Task: estimate the r2SCAN result for wolframite-type MgWO4 (remark: without LO-TO splitting).
Answer: ω_max(Γ) 921 cm-1
Experimentally, it has a highest zone-centre phonon of 916.8 cm⁻¹ (wolframite, highest Raman-active mode (Ag); infrared modes not listed, Raman spectroscopy).

Task: estimate the r2SCAN+U result for Cs5Co2O7 [No. 63].
Answer: volume 23.4 Å^3/atom

Q: What does PBE give for MnSe [P63/mmc]?
A: The E_f is -0.34 eV per atom.
Experiment gives MnSe (Fm-3m) a formation enthalpy of -172 kJ/mol.

Q: What does r2SCAN+rVV10 give for Tl3LaCu2S4 [No. 12]?
A: The volume is 24.6 Å^3/atom.

Task: estimate the r2SCAN result for Lu2MnPd2 [No. 64].
Answer: crystal density 10.19 g/cm^3, E_coh per atom 4.69 eV per atom and DOS(EF) 0.549 per eV per atom

Q: What does r2SCAN+U give for AgCoF8 [No. 12]?
A: The volume is 12.9 Å^3/atom.

Q: What does r2SCAN give for Cs2Pd3Bi [No. 166]?
A: The E_f is -0.07 eV per atom.

Q: What does PET-OMAD-S (machine-learned potential) give for α-Ga2O3 (P = 12 GPa)?
A: The single-crystal elastic constant C44 is 98.80 GPa, the Poisson's ratio (Hill) is 0.320, the longitudinal sound speed in the polycrystalline material is 7.807 km s⁻¹, the transverse acoustic velocity vT in polycrystalline form is 4.020 km s⁻¹ and the ΘD (elastic) is 638.7 K.
Experiment gives Ga2O3 (C2/m) at ambient pressure a Debye temperature of 738 K. Experiment gives Ga2O3 (β, C2/m) at ambient pressure a Poisson's ratio of 0.295 (single crystal).

Q: What does r2SCAN+U give for BaFeSiO4 [No. 6]?
A: The E_f is -2.74 eV per atom.

Q: What does r2SCAN+U give for MgFe3O6 [No. 146]?
A: The theoretical minimum direct band gap is 0.76 eV.

Q: What does HSE06 give for CsBrF6 [No. 148]?
A: The theoretical minimum direct band gap is 5.24 eV.

Task: estimate the r2SCAN result for Sm2Mg7Sb7 [No. 164].
Answer: E_f -0.67 eV per atom

Q: What does r2SCAN give for Na2MgSiO4 [Pna21]?
A: The E_f is -2.67 eV per atom.

Q: What does PBE+D3(BJ) give for a two-dimensional crystal of NbSSe [No. 186] (2-layer)?
A: The cleavage energy Ecl is 0.56 J/m^2.

Q: What does r2SCAN+D4 give for claudetite II (As2O3)?
A: The crystal density is 3.91 g/cm^3 and the decomposition energy (negative if stable) is 25 meV per atom.
In experiments on it, the density is 4020 kg/m³ (monoclinic (claudetite II)).

Q: What does r2SCAN give for Y2BiO4I [No. 123]?
A: The theoretical E_gap is 1.74 eV.